Computed values

GeCN₂ [#194] by SevenNet-l3i5 (machine-learned potential) -> unit cell volume 111.2 Å³, number of atoms in the cell 8
CsIH₆ [#166] by DFT-PBEsol -> unit-cell volume (hexagonal axes) 435.3 Å³, number of atoms in the cell 24
Hg3Zn2Se2Te3 [R3m] by DFT-PBE -> unit-cell volume (hexagonal axes) 940.7 Å³, number of atoms in the cell 30
ScNiAl [#189] by DFT-r2SCAN -> volume of the conventional unit cell 141.5 Å³, number of formula units Z 3
HfZrC₂ [#123] by PET-OMAD-S (machine-learned potential) -> unit cell volume (4 atoms) 49.95 Å³
RbKSeS [P3m1] by r2SCAN+rVV10 -> volume of the unit cell 135.6 Å³, number of atoms in the cell 4, volume per atom 33.89 Å³
Heusler LaAu2In [Fm-3m] by SevenNet-l3i5 (machine-learned potential) -> unit cell volume (Z = 4) 381.6 Å³
Sb(HF₂)F₄ [#12] by r2SCAN+rVV10 -> conventional cell volume (Z = 2) 203.7 Å³, volume per atom 12.73 Å³
double perovskite Cs₂AgSbCl₆ [#225] by PET-OMAD-S (machine-learned potential) -> unit-cell volume (40 atoms) 1182 Å³, volume per atom 29.55 Å³
Mg₄Pb₂Se₅S [#12] by DFT-PBEsol -> unit cell volume 538.7 Å³, number of formula units Z 2
ZnAs₂ [#98] by PBEsol+D3 -> cell volume 242.3 Å³, number of formula units Z 4, volume per atom 20.19 Å³
RbMoB₃O₈ [#1] by DFT-r2SCAN -> conventional cell volume 199.3 Å³, number of formula units Z 1
Rb₄KI₅ [#139] by MACE-MPA-0 (machine-learned potential) -> cell volume 1013 Å³, number of formula units Z 2
LaTi₂InC [#123] by DFT-HSE06 -> volume of the conventional unit cell (Z = 1) 101.5 Å³
K2TlPbCl6 [P21/c] by r2SCAN+rVV10 -> unit-cell volume 600.6 Å³, number of formula units Z 2
NbGa₂Al [#139] by DFT-r2SCAN -> unit cell volume 124.3 Å³, number of formula units Z 2